First-principles data

Within r²SCAN, BiRhTe (P213) (remark: signs depend on the cell's orientation) is found to have a piezoelectric matrix element e14 (stress-charge form) of -0.27 C m⁻².
Within r²SCAN, Mg2HgS3 (Fdd2, no. 43) is found to have a shortest Mg–S bond length of 2.44 Å and a shortest Hg–S bond length of 2.56 Å.
Within r²SCAN+rVV10, Ba2VSe4 (P21/m) (at 300 K) is found to have an upper cut-off frequency enclosing 50% of the integrated spectral thermal conductivity κ(ω) of 34 cm-1 and an upper cut-off frequency enclosing 90% of the integrated spectral thermal conductivity κ(ω) of 140 cm-1.
Within r²SCAN, Ba2ZnAlF9 (Pnma) is found to have a shortest Al–F bond length of 1.77 Å, a shortest Zn–F bond length of 1.91 Å and a shortest Ba–F bond length of 2.61 Å.